Within r2SCAN with HSE06 band edges, the Al vacancy (VAl) in 2H-silver aluminate (remark: further charges may be stable) is found to have a transition level above valence band (-2/-3) of 1.53 eV and a transition level below conduction band (-2/-3) of 1.32 eV.

Cl on O's site in La2Pd2O5 [P42/m] (site 8k at 0.2 0.59 0.24) was studied in r2SCAN with HSE06 band edges, where its transition level above valence band (+1/0) equals 2.12 eV, its transition level below conduction band (+1/0) equals 0.75 eV, its transition level above valence band (0/-1) equals 2.39 eV and its transition level below conduction band (0/-1) equals 0.49 eV.